CdBiSeS [R3m]; DFT (r2SCAN); density of electronic states g(E) within roughly 0.2 eV on either side of the Fermi level 0.546 states/eV per atom
titanium tritelluride [#11], pressure: 2 GPa; r2SCAN+rVV10; density of electronic states g(E) within roughly 0.2 eV on either side of the Fermi level 0.329 states/eV per atom
PbCu6 [#166]; BEEF-vdW; density of electronic states g(E) within roughly 0.2 eV on either side of the Fermi level 0.325 states/eV per atom
Mg2AgCa3 [#123], in the Ca3AgIn2 lattice; DFT (r2SCAN); density of electronic states g(E) within roughly 0.2 eV on either side of the Fermi level 0.762 states/eV per atom; direction-averaged ωp 5.394 eV; intraband plasma frequency ωp (E ∥ ab) 5.455 eV; c-axis Drude plasma frequency 5.271 eV; ⟨ρλ⟩ (orientational average) 11.67 10⁻¹⁶ Ω m²; basal-plane resistivity scaling figure of merit (ρ0λ) 11.46 10⁻¹⁶ Ω m²